Calculated properties

Ag2Hg2AsI3 [P-4m2], temperature: 600 by self-consistent phonons (a learned potential corrected by r2SCAN, on DFT's structure as the potential relaxed it when warm) => vibrational entropy at 600 K from SCPH with an r2SCAN-corrected machine-learning potential 572.0 J/(mol K), anharmonicity measure σ^A at 600 K without zero-point motion (SCPH, r2SCAN-corrected potential) 0.56
CoTi₂Se₄ [C2/m, no. 12], temperature: 600 by self-consistent phonons (a learned potential corrected by r2SCAN, on DFT's structure as the potential relaxed it when warm) => vibrational entropy at 600 K from SCPH with an r2SCAN-corrected machine-learning potential 354.9 J/(mol K), temperature above which the structure is dynamically stable by SCPH with a machine-learning potential corrected to r2SCAN 0.0 K, anharmonicity measure σ^A at 600 K without zero-point motion (SCPH, r2SCAN-corrected potential) 0.35
chalcopyrite BeSnAs₂ by self-consistent phonons (a learned potential corrected by r2SCAN, on DFT's structure as the potential relaxed it when warm) => vibrational entropy at 600 K from SCPH with an r2SCAN-corrected machine-learning potential 180.8 J/(mol K), vibrational contribution to the free energy at 600 K by SCPH with an interatomic potential corrected to the r2SCAN level -119.5 meV atom⁻¹, SCPH volume V at T = 600 K with an interatomic potential corrected to the r2SCAN level 22.59 Å3/atom, degree of anharmonicity at 600 K (SCPH, machine-learned potential corrected to r2SCAN) 0.263